First-principles data

indium phosphide (InP), uniaxial strain ∥ [110]: -2.4%; DFT (PBE); computed energy gap 0.38 eV [experiment: unstrained InP (zinc-blende, F-43m): band gap = 1.29 eV]